First-principles data

r²SCAN gives Pt3Au (space group R-3m) a cell volume (hexagonal axes) of 189.5 Å³ and a number of formula units Z of 3. r²SCAN+U predicts that alluaudite NaMnFe2(PO4)3 has a cell volume (Z = 4) of 880.8 Å³. rigid-ion Morse (force field) gives SrCu2O2 (space group I41/amd) (remark: doubtful: it relaxed to a cell whose proportions differ from the given one's by over 8%) a cell volume of 273.4 Å³ and a number of formula units Z of 4. PBE gives ReIr (space group Pmma) a cell volume (Z = 2) of 58.24 Å³. LDA predicts that Sr2ZrTiO6 (space group I4/m) has a cell volume of 247.1 Å³ and a number of formula units Z of 2. r²SCAN gives SmScO3 (space group R-3c) a cell volume (hexagonal axes, 30 atoms) of 382.2 Å³ and a volume per atom of 12.74 Å³. r²SCAN+rVV10 gives CsTlCl4 (space group I41/a) a cell volume of 841.9 Å³ and a number of atoms in the cell of 24. PBE predicts that Sc8AlGaN10 (space group P-1) has a cell volume of 222.0 Å³ and a number of atoms in the cell of 20. LDA predicts that Ti3ZrO8 (space group P-4m2) has a cell volume of 116.6 Å³ and a number of formula units Z of 1. HSE06 predicts that LiIrS2 (space group P-3m1) has a cell volume of 63.05 Å³ and a number of formula units Z of 1. PET-OMat-S (machine-learned potential) gives C54 TiSi2 (space group Fddd) a cell volume of 339.3 Å³ and a number of atoms in the cell of 24. MACE-MPA-0 (machine-learned potential) predicts that CoAl5 (space group P4/mmm) has a cell volume (Z = 1) of 88.47 Å³.